Simulation summary

- open-framework Si (Si24) [Cmcm, orthorhombic]: SevenNet-l3i5 (machine-learned potential) cell volume (24 atoms) 527.8 Å³
- CoWP [Pnma, orthorhombic]: PBE volume of the conventional unit cell 147.0 Å³, number of formula units Z 4
- Ag2Bi2O2SSe [P4mm, tetragonal]: HSE06+D3 unit cell volume 144.0 Å³, number of atoms in the cell 8
- YTaGe [P4/nmm, tetragonal]: r2SCAN+SOC unit cell volume (Z = 2) 126.4 Å³
- Ba2SnZrO6 [P4/mmm, tetragonal]: SevenNet-0 (machine-learned potential) cell volume 150.5 Å³, number of formula units Z 1
- MnB4 [P21/c, monoclinic]: rVV10 cell volume 145.8 Å³, number of atoms in the cell 20, volume per atom 7.290 Å³
- HgSbP [P3m1, trigonal]: sX-LDA unit cell volume (3 atoms) 81.53 Å³
- Rb2SmPuTe4 [P2/m, monoclinic]: r2SCAN+rVV10 cell volume 306.1 Å³, number of atoms in the cell 8, volume per atom 38.26 Å³
- AuSnSb [F-43m, cubic]: r²SCAN conventional cell volume 312.8 Å³, number of formula units Z 4
- MnRhCuAl2 [I4mm]: r²SCAN unit cell volume 134.1 Å³, number of formula units Z 2
- KGaSi [P63/mmc]: PBEsol unit cell volume (Z = 2) 158.8 Å³
- TaGaAl2 [I4/mmm, tetragonal]: r²SCAN volume of the unit cell 125.0 Å³, number of formula units Z 2
- Ti3InN [Pm-3m]: SevenNet-l3i5+D3(BJ) (machine-learned potential) unit cell volume (Z = 1) 71.80 Å³, volume per atom 14.36 Å³
- Li2PuF8 [C2/m]: r²SCAN volume of the unit cell 271.5 Å³, number of formula units Z 2, volume per atom 12.34 Å³
- BaNiS2 [P4/nmm, tetragonal]: PET-OMAD-S (machine-learned potential) conventional cell volume (8 atoms) 165.7 Å³, volume per atom 20.71 Å³
- ZrWCB [R3m]: PBE volume of the unit cell (hexagonal axes, Z = 3) 144.8 Å³, volume per atom 12.06 Å³
- hexagonal InN: LDA cell volume V 59.78 Å³, number of formula units Z 2
- MoNi [P4/mmm]: r²SCAN conventional cell volume (Z = 1) 25.86 Å³, volume per atom 12.93 Å³
- CaSi2Ge2 [P-3m1, trigonal]: PBE+D3(BJ) volume of the conventional unit cell 103.0 Å³, number of atoms in the cell 5, volume per atom 20.60 Å³
- Ta3Pt3WSe6S8 [P312]: r²SCAN conventional cell volume 468.3 Å³, number of formula units Z 1
- Eu2O2(SO4) [C2/c]: vdW-DF3-opt2 cell volume V (Z = 4) 447.5 Å³
- MgAgZn [P-6m2, hexagonal]: r²SCAN cell volume (3 atoms) 51.90 Å³
- BaNa2HfSe4 [I-42m, tetragonal]: PET-OMAD-S (machine-learned potential) unit-cell volume 469.8 Å³, number of formula units Z 2, volume per atom 29.36 Å³
- Na2Ni2NpS4 [C2/m]: r²SCAN unit-cell volume 351.0 Å³, number of atoms in the cell 18, volume per atom 19.50 Å³
- Zn5S3F4 [P-4m2]: r2SCAN+rVV10 unit cell volume (12 atoms) 194.2 Å³, volume per atom 16.18 Å³
- Ta4ReOs3 [Im-3m, cubic]: PBE unit cell volume (16 atoms) 259.8 Å³
- ordered Ge0.5Sn0.5C [P3m1, trigonal]: LDA unit cell volume (4 atoms) 52.33 Å³, volume per atom 13.08 Å³
- Sr2MgSe3 [Immm, orthorhombic]: r²SCAN cell volume V 330.0 Å³, number of atoms in the cell 12
- NbNiPt [Pmmn, orthorhombic]: SevenNet-l3i5 (machine-learned potential) unit cell volume (Z = 4) 178.6 Å³, volume per atom 14.89 Å³
- WCu5PtNi [I4mm, tetragonal]: MACE-MPA-0 (machine-learned potential) conventional cell volume 412.2 Å³, number of atoms in the cell 32
- Sr2PbSnO6 [P21/c]: MACE-MPA-0 (machine-learned potential) cell volume (Z = 2) 290.7 Å³, volume per atom 14.54 Å³
- Na3TaNb2O6 [P63/mmc]: r²SCAN unit-cell volume (24 atoms) 260.9 Å³, volume per atom 10.87 Å³